## InGaAlAs3 (Imm2)
r2SCAN results
unit-cell volume (Z = 2): 295.1 Å³

## V₂Te (C2/m)
PBEsol results
unit cell volume (Z = 8): 407.0 Å³

## Cd₂MgPAs (P3m1)
PBEsol results
volume of the unit cell: 104.7 Å³
number of formula units Z: 1

## RhCo₄ (I4/m)
LDA results
unit-cell volume: 107.8 Å³
number of formula units Z: 2

## Ni₂CoIrSi₂ (P4mm)
PBEsol results
conventional cell volume (Z = 1): 69.81 Å³
volume per atom: 11.63 Å³

## BiZr₂N (P6₃/mmc)
r2SCAN+rVV10 results
unit cell volume: 144.5 Å³
number of formula units Z: 2

## Fe3Zn4 (I4/mmm)
r2SCAN results
unit cell volume: 182.6 Å³
number of atoms in the cell: 14

## ZnSiF₆ (R-3)
r2SCAN results
cell volume V (hexagonal axes): 265.0 Å³
number of atoms in the cell: 24
volume per atom: 11.04 Å³

## MoKCsF₆ (F-43m)
LDA results
cell volume: 605.9 Å³
number of formula units Z: 4

## IrLa₆O₁₂ (R-3)
PBEsol results
unit-cell volume (hexagonal axes): 890.8 Å³
number of formula units Z: 3
volume per atom: 15.63 Å³

## MnFeGa2 (P4/mmm)
r2SCAN results
unit cell volume (4 atoms): 53.84 Å³

## Ag₂Ba₃ (I4/mmm)
r2SCAN results
volume of the conventional unit cell (10 atoms): 399.2 Å³

## Pd₅Li₂P₃ (Cmc2₁)
r2SCAN results
unit-cell volume: 592.4 Å³
number of formula units Z: 4

## CdPt₂Ti (I4/mmm)
r2SCAN results
conventional cell volume (8 atoms): 127.8 Å³

## ScH₂F (P4/mmm)
PBEsol results
unit-cell volume (Z = 1): 59.93 Å³
volume per atom: 14.98 Å³

## hexagonal WC
LDA results
unit cell volume (2 atoms): 20.29 Å³

## Zr2IClBr4 (Cm)
rev-vdW-DF2 results
remark: doubtful: it relaxed to a cell whose proportions differ from the given one's by over 8%
unit cell volume: 501.8 Å³
number of formula units Z: 2

## VCo₂Si₂ (I4/mmm)
HSE06 results
unit cell volume: 119.1 Å³
number of formula units Z: 2

## NbTaAsO₇F (Amm2)
PBEsol results
volume of the conventional unit cell: 246.2 Å³
number of formula units Z: 2

## Nb₆Ta₃Zr₆NaN₁₂S₆ (P-62m)
r2SCAN results
unit cell volume (Z = 1): 476.3 Å³
volume per atom: 14.01 Å³

## ReMoTe₄ (Cm)
optB88-vdW results
conventional cell volume (12 atoms): 327.3 Å³

## Y3Mg2Tl (P-3m1)
PBEsol results
unit-cell volume (6 atoms): 156.8 Å³
volume per atom: 26.14 Å³

## La₃₂PN₃₁ (Pm-3m)
r2SCANh results
unit-cell volume (64 atoms): 1210 Å³
volume per atom: 18.90 Å³

## ordered Sn₀.₅Ge₀.₅S₀.₅Te₀.₅ (Cm)
r2SCAN results
unit cell volume (8 atoms): 216.5 Å³